DFT results

When orthorhombic actinium protactinium tin nitride Ac2PaSnN5 in Cmc2_1, #36 is calculated with r2SCAN, the distance to the convex hull is 0.0 meV/atom, the E_coh per atom is 5.72 eV atom⁻¹, the volumetric mass density is 9.68 g/cm3 and the formation enthalpy with spin-orbit coupling is -1.215 eV atom⁻¹.

We ran r2SCAN on triclinic Sr2(Se2O5)(SeO3) in P-1, #2 and found that its distance to the convex hull is 3 meV/atom, its E_coh per atom is 4.37 eV atom⁻¹ and its volumetric mass density is 4.06 g/cm3.

We ran r2SCAN on orthorhombic Zn2(TeO3)F2 in Pnma, #62 and found that its distance to the convex hull is 0.0 meV/atom, its E_coh per atom is 3.76 eV atom⁻¹, its volumetric mass density is 5.76 g/cm3 and its formation enthalpy with spin-orbit coupling is -1.816 eV atom⁻¹.

When CsCuSnF6 in P312 is calculated with r2SCAN, the distance to the convex hull is 102 meV/atom, the E_coh per atom is 3.92 eV atom⁻¹, the volumetric mass density is 3.96 g/cm3 and the formation enthalpy with spin-orbit coupling is -2.459 eV atom⁻¹.

We ran r2SCAN+rVV10 on rhombohedral Cs8Au3Br4Cl in R-3m, #166 and found that its distance to the convex hull is 70 meV/atom, its E_coh per atom is 2.93 eV atom⁻¹, its volumetric mass density is 4.55 g/cm3 and its formation enthalpy with spin-orbit coupling is -1.348 eV atom⁻¹.

We ran r2SCAN on KBaInF6 in P-31c and found that its distance to the convex hull is 85 meV/atom, its E_coh per atom is 4.47 eV atom⁻¹ and its volumetric mass density is 4.15 g/cm3.

We ran r2SCAN+rVV10 on rhombohedral lead actinium uranium sulfide Pb2AcUS6 in R3, #146 and found that its distance to the convex hull is 95 meV/atom, its E_coh per atom is 4.84 eV atom⁻¹, its volumetric mass density is 6.20 g/cm3 and its formation enthalpy with spin-orbit coupling is -1.348 eV atom⁻¹.

When C6H16B10 in P-1 is calculated with r2SCAN+rVV10, the distance to the convex hull is 102 meV/atom, the E_coh per atom is 4.68 eV atom⁻¹ and the volumetric mass density is 1.16 g/cm3.

We ran r2SCAN on orthorhombic bismuth indium tantalum oxide Bi2InTaO7 in Imma, #74 and found that its distance to the convex hull is 54 meV/atom, its E_coh per atom is 5.15 eV atom⁻¹, its volumetric mass density is 9.05 g/cm3 and its formation enthalpy with spin-orbit coupling is -1.892 eV atom⁻¹.

When tetragonal CaCoCmO4 in I4mm, #107 is calculated with r2SCAN+U (remark: One compound that might be among its lowest competing phases, Co3Cm4O10 (structure by analogy, space group P2_1/c, with 68 atoms in its primitive cell), went uncalculated, so the energy above the hull may be too low), the distance to the convex hull is 33 meV/atom.

We ran r2SCAN+rVV10 on orthorhombic rubidium lanthanum copper sulfide RbLa2CuS4 in Cmcm, #63 and found that its distance to the convex hull is 0.0 meV/atom, its E_coh per atom is 5.17 eV atom⁻¹ and its volumetric mass density is 4.42 g/cm3.

When hexagonal cesium lutetium telluride CsLuTe2 in P6_3/mmc, #194 is calculated with r2SCAN+rVV10, the distance to the convex hull is 0.0 meV/atom, the E_coh per atom is 4.17 eV atom⁻¹, the volumetric mass density is 6.26 g/cm3 and the formation enthalpy with spin-orbit coupling is -1.570 eV atom⁻¹.

When monoclinic SbO2F in Cc, #9 is calculated with r2SCAN, the distance to the convex hull is 24 meV/atom, the E_coh per atom is 3.98 eV atom⁻¹, the volumetric mass density is 5.72 g/cm3 and the formation enthalpy with spin-orbit coupling is -1.694 eV atom⁻¹.

We ran r2SCAN on tetragonal potassium strontium osmium oxide K2SrOsO6 in I4/m, #87 and found that its distance to the convex hull is 0.0 meV/atom, its E_coh per atom is 4.70 eV atom⁻¹, its volumetric mass density is 4.84 g/cm3 and its formation enthalpy with spin-orbit coupling is -1.834 eV atom⁻¹.

We ran r2SCAN+rVV10 on monoclinic C10H20F2N2O2Si2 in P2_1/c, #14 and found that its distance to the convex hull is 235 meV/atom, its E_coh per atom is 4.44 eV atom⁻¹ and its volumetric mass density is 1.43 g/cm3.

We ran r2SCAN+rVV10 on Rb2Tm2ZrS6 in C2/m (remark: 4f levels left out) and found that its distance to the convex hull is 0.0 meV/atom and its volumetric mass density is 4.38 g/cm3.

We ran r2SCAN+U+rVV10 on RbTl2WCl8 in P2/m and found that its distance to the convex hull is 103 meV/atom and its volumetric mass density is 4.42 g/cm3.

We ran r2SCAN+rVV10 on triclinic C18H14FNO2 in P-1, #2 and found that its distance to the convex hull is 222 meV/atom, its E_coh per atom is 5.25 eV atom⁻¹ and its volumetric mass density is 1.46 g/cm3.

We ran r2SCAN+rVV10 on Cs2PtBrCl5 in I4mm and found that its distance to the convex hull is 3 meV/atom, its E_coh per atom is 3.28 eV atom⁻¹, its volumetric mass density is 4.47 g/cm3 and its formation enthalpy with spin-orbit coupling is -1.534 eV atom⁻¹.

We ran r2SCAN+rVV10 on Np2OF8 in Immm and found that its distance to the convex hull is 127 meV/atom, its E_coh per atom is 5.31 eV atom⁻¹, its volumetric mass density is 5.59 g/cm3 and its formation enthalpy with spin-orbit coupling is -3.542 eV atom⁻¹.

When CsRbGeTeS2 in C2/m is calculated with r2SCAN+rVV10, the distance to the convex hull is 34 meV/atom, the E_coh per atom is 3.38 eV atom⁻¹, the volumetric mass density is 3.68 g/cm3 and the formation enthalpy with spin-orbit coupling is -0.996 eV atom⁻¹.

We ran r2SCAN+rVV10 on monoclinic cesium lead bismuth telluride CsPbBiTe3 in P2_1/m, #11 and found that its distance to the convex hull is 56 meV/atom, its E_coh per atom is 2.93 eV atom⁻¹, its volumetric mass density is 6.36 g/cm3 and its formation enthalpy with spin-orbit coupling is -0.545 eV atom⁻¹.

We ran r2SCAN+rVV10 on K2LiLuCl6 in Fm-3m and found that its distance to the convex hull is 22 meV/atom, its E_coh per atom is 4.01 eV atom⁻¹ and its volumetric mass density is 3.06 g/cm3.

We ran r2SCAN+rVV10 on C6H8F5NS in P-1 and found that its distance to the convex hull is 294 meV/atom, its E_coh per atom is 4.32 eV atom⁻¹ and its volumetric mass density is 1.80 g/cm3.